DFT results

| formula | symmetry | method | current spin polarisation (positive for majority spin) [%] | min. plasma freq. over all directions [eV] | ωp (maximum over directions) [eV] | bulk resistivity times mean free path, ρ0λ [10⁻¹⁶ Ω m²] | minimum ρλ over the transport axes [10⁻¹⁶ Ω m²] | ρ × λ (worst-case axis) [10⁻¹⁶ Ω m²] |
|---|---|---|---|---|---|---|---|---|
| In4Pt2Ac | #62 | DFT-r2SCAN | 0.00 | 2.46 | 5.51 | 20.8 | 11.1 | 45.2 |